formula; symmetry; theory; result
GeSi3; R3m, rhombohedral; PET-OMAD-S (machine-learned potential); "unit cell volume (hexagonal axes) 247.2 Å³; number of atoms in the cell 12; volume per atom 20.60 Å³"
La-Ag-Al-Ga compound La2Ag4AlGa; R-3m, rhombohedral; PET-MAD-S 1.6 (machine-learned potential); "cell volume (hexagonal axes) 526.8 Å³; number of formula units Z 3"
Ni3Ag3Sn2; Pm; DFT-r2SCAN; "volume of the unit cell (Z = 1) 125.5 Å³; volume per atom 15.69 Å³"
cobalt zirconium silicide Co2ZrSi6; I4/mmm, tetragonal; SevenNet-0 (machine-learned potential); "unit cell volume (18 atoms) 270.6 Å³; volume per atom 15.03 Å³"
Pt-Au-Sn compound PtAuSn2; P-3m1, trigonal; DFT-r2SCAN; "volume of the conventional unit cell 85.93 Å³; number of atoms in the cell 4"
La-Ag compound La3Ag2; Fmmm, orthorhombic; r²SCAN+D3(BJ)-ATM; "unit cell volume 577.0 Å³; number of formula units Z 4"
NaSbTe2; R-3m; DFT-PBEsol; unit-cell volume (hexagonal axes, 12 atoms) 370.5 Å³
marcasite-type OsP2; -; DFT-PBE; volume of the conventional unit cell (Z = 2) 89.76 Å³